r²SCAN+rVV10 predicts that a tetragonal ordered Mg0.5Hg0.25Cd0.25Se(001) slab (P-4m2) has a γ_surf of 0.25 J m⁻². DFT (r2SCAN) gives an orthorhombic Co2 Pt1(031) slab (Immm) a γ_surf of 1.86 J m⁻². r²SCAN+rVV10 gives a tetragonal As2 Cu1 Ga3 Te2(114) slab (P-4m2) (top layer As2 Cu1 Ga3 Te2, then As2 Cu1 Ga3 Te2) a γ_surf of 0.65 J m⁻². DFT (r2SCAN) gives a hexagonal As2 O6 Sr1(20-23) slab (P63/mcm) a γ_surf of 0.82 J m⁻². DFT (r2SCAN) predicts that a tetragonal beryllium molybdate(100) slab (I-4) has a γ_surf of 0.34 J m⁻². DFT (r2SCAN) gives a monoclinic erbium oxyhydroxide(10-1) slab (top layer H, then O) a γ_surf of 0.77 J m⁻². DFT (r2SCAN) predicts that the (116) surface of TaMn2Fe6 (I41/amd) has a γ_surf of 2.36 J m⁻². DFT (r2SCAN) gives a tetragonal La1 Pt2 Si2(102) slab (I4/mmm) a γ_surf of 1.14 J m⁻². DFT (r2SCAN) gives an orthorhombic Ge1 Mn1 Pd1(012) slab (Pnma) a γ_surf of 1.23 J m⁻². DFT (r2SCAN) gives the (013) surface of PtGa (Pnma) a γ_surf of 1.28 J m⁻². r²SCAN+U gives a monoclinic Fe1 Li4 O6 Sb1(001) slab (C2) a γ_surf of 0.92 J m⁻². DFT (r2SCAN) gives a cubic In1 Li1 Mn2(100) slab (F-43m) a γ_surf of 1.28 J m⁻².